According to DFT-PBEsol, Ni_Fe in cubic FeV3 (space group Pm-3n) (1 out of 8) has a substitution energy of -0.02 eV.

According to MS1, Ca substituting for Mg in BaMgPdZn (space group R3m) (1 in 8) (remark: doubtful: it includes the strain energy of another functional's geometry) has a substitution energy of 0.67 eV.

At the DFT-PBEsol level, S_N in rhombohedral AlLa3N (space group R-3m) (1 out of 7) shows a substitution energy of -0.14 eV.

According to BEEF-vdW, Sb_Cu in orthorhombic copper metagermanate (space group Pmma) (1 out of 8) (remark: not the ground state; doubtful: it includes the strain energy of another functional's geometry) has a substitution energy of -1.34 eV.

According to DFT-PBEsol, N_Se in monoclinic AlGa3SeTe5 (space group Cm) (1 out of 5) has a substitution energy of 2.41 eV.

At the DFT-PBEsol level, Co_Mo in scheelite-type barium molybdate(VI) (space group I4_1/a) (1 out of 4) (remark: doubtful) shows a substitution energy of 7.51 eV.

According to MS1, As substituting for Se in chalcopyrite CuInSe2 (space group I-42d) (1 in 16) (remark: doubtful: it includes the strain energy of another functional's geometry) has a substitution energy of 0.94 eV.

According to N12, Al substituting for Cr in β-Cr2N (space group P-31m) (1 in 18) has a substitution energy of 0.13 eV.

At the hybrid DFT (HSE06) level, N substituting for O (4-fold site) in Ni3O8 (space group R-3) (1 in 24) (remark: not the ground state; doubtful: it includes the strain energy of another functional's geometry) shows a substitution energy of 1.56 eV.